r2SCAN+rVV10 gives Fe(110) deposited on TaN(11−20) (ε-TaN structure) an ideal work of separation (W_sep) of 3.21 J/m², a metal–substrate work of adhesion Wa (not exceeding 2σ_metal) of 3.21 J/m², a Young's contact angle of 83 ° and an interface spacing of 1.70 angstrom.
r2SCAN+rVV10 gives tetragonal CuAl2(101) on a tetragonal K2HgO2(101) substrate, coincidence cell 3 (remark: this method failed a lab check: work of separation) a separation work of 1.04 J/m².
r2SCAN+rVV10 predicts that tetragonal FeGa3(111) on a hexagonal WSe2(0001) substrate has a separation work of 0.591 J/m², a shortest interatomic distance across the interface of 2.62 angstrom and an interface dipole barrier of 0.184 eV.
r2SCAN+rVV10 predicts that cubic AlAs(110) on a tetragonal CuAlSe2(110) substrate has a separation work of 1.52 J/m², a shortest interatomic distance across the interface of 2.33 angstrom and an interface dipole barrier of -0.0816 eV.